Calculated properties

## CuK<sub>4</sub>RbO<sub>2</sub>S (P4/mmm, tetragonal)
DFT-LDA results
cell volume V: 226.9 Å³
number of formula units Z: 1

## Zn<sub>2</sub>Pb<sub>2</sub>S<sub>3</sub>Se (P3m1, trigonal)
DFT-LDA results
unit cell volume: 204.5 Å³
number of formula units Z: 1

## TiTa<sub>3</sub>O<sub>8</sub> (I-42m, tetragonal)
SevenNet-l3i5 (machine-learned potential) results
volume of the unit cell: 255.5 Å³
number of atoms in the cell: 24
volume per atom: 10.64 Å³

## tetragonal VPbO<sub>3</sub>
r²SCAN+U results
unit cell volume: 68.50 Å³
number of atoms in the cell: 5

## InGaAl3P5 (Imm2)
r²SCAN results
volume of the unit cell (20 atoms): 428.9 Å³

## CoIrNb<sub>2</sub> (R-3m, rhombohedral)
HSE12s results
remark: doubtful
unit cell volume (hexagonal axes, Z = 3): 188.3 Å³

## ordered AlP<sub>0.5</sub>As<sub>0.5</sub> (R3m, rhombohedral)
SevenNet-l3i5 (machine-learned potential) results
unit cell volume (hexagonal axes): 264.1 Å³
number of atoms in the cell: 12

## V<sub>7</sub>AuCu<sub>16</sub>Cs<sub>8</sub>Se<sub>32</sub> (P1, triclinic)
r²SCAN+rVV10 results
unit cell volume (Z = 1): 1658 Å³
volume per atom: 25.90 Å³

## Mo2CuAl (P4/mmm)
PET-OMat-S (machine-learned potential) results
volume of the conventional unit cell: 58.37 Å³
number of formula units Z: 1

## Ni4PdAl3 (P4/mmm)
GGA-PBEsol results
unit cell volume: 95.15 Å³
number of atoms in the cell: 8

## Ni<sub>4</sub>HfMg (F-43m, cubic)
LAK results
volume of the conventional unit cell: 324.4 Å³
number of formula units Z: 4

## HfGe<sub>2</sub>SiO<sub>8</sub> (C2/m, monoclinic)
r²SCAN results
conventional cell volume (Z = 2): 231.3 Å³

## BiSbTe3 (Cm)
PET-OMAD-S+D3(BJ) (machine-learned potential) results
unit cell volume (10 atoms): 305.5 Å³
volume per atom: 30.55 Å³

## InAgTi<sub>6</sub> (Pm-3, cubic)
GGA-PBEsol results
volume of the conventional unit cell (Z = 1): 134.2 Å³
volume per atom: 16.77 Å³

## Ga<sub>4</sub>Th (P6/mmm, hexagonal)
r²SCAN results
unit cell volume (5 atoms): 108.7 Å³

## Ni2Ge (P63/mmc)
GGA-PBEsol results
cell volume V (Z = 2): 68.59 Å³

## GaW<sub>2</sub> (P-3m1, trigonal)
r²SCAN results
conventional cell volume: 46.44 Å³
number of atoms in the cell: 3

## YPt2Pd (Cmmm)
GGA-PBEsol results
unit cell volume: 133.9 Å³
number of formula units Z: 2
volume per atom: 16.74 Å³

## TiTc2Al (Fm-3m)
r²SCAN results
unit cell volume: 229.6 Å³
number of formula units Z: 4

## CdSe2O5 (C2/c)
HSE results
unit cell volume: 503.4 Å³
number of formula units Z: 4
volume per atom: 15.73 Å³

## Ni<sub>2</sub>Lu Laves phase (Fd-3m, cubic)
r²SCAN results
unit cell volume: 345.1 Å³
number of formula units Z: 8

## V5Se4 (I4/m)
r²SCAN results
cell volume V (Z = 2): 287.2 Å³
volume per atom: 15.95 Å³

## InAu<sub>6</sub>Ge (Pmmm, orthorhombic)
MACE-MPA-0 (machine-learned potential) results
unit cell volume: 152.4 Å³
number of atoms in the cell: 8
volume per atom: 19.05 Å³

## Al<sub>5</sub>NP<sub>2</sub>As<sub>2</sub> (R3m, rhombohedral)
DFT-LDA results
cell volume V (hexagonal axes, Z = 3): 563.1 Å³
volume per atom: 18.77 Å³

## Mg10TlGa (C2)
PET-MAD-S 1.6 (machine-learned potential) results
volume of the unit cell (Z = 2): 530.2 Å³
volume per atom: 22.09 Å³

## hexagonal InGaO3 (P63/mmc)
PET-OMat-S (machine-learned potential) results
conventional cell volume (10 atoms): 120.1 Å³

## Sr<sub>2</sub>BN<sub>2</sub>I (P-6m2, hexagonal)
r²SCAN+rVV10 results
cell volume: 138.4 Å³
number of atoms in the cell: 6

## Ba3YN3 (Pnma)
r²SCAN results
unit-cell volume: 642.9 Å³
number of atoms in the cell: 28

## Co<sub>2</sub>La<sub>3</sub>N<sub>6</sub> (I4/mmm, tetragonal)
r²SCAN results
volume of the conventional unit cell: 289.1 Å³
number of formula units Z: 2
volume per atom: 13.14 Å³

## Ga<sub>2</sub>Mg<sub>2</sub>Te<sub>5</sub> (P-3m1, trigonal)
r²SCANh results
unit cell volume (9 atoms): 273.5 Å³

## Hf<sub>2</sub>KSb<sub>2</sub>O (P4/mbm, tetragonal)
r²SCAN results
unit cell volume (12 atoms): 313.6 Å³
volume per atom: 26.13 Å³

## HfSi<sub>3</sub>O<sub>8</sub> (Immm, orthorhombic)
GGA-PBE results
unit cell volume: 222.4 Å³
number of atoms in the cell: 24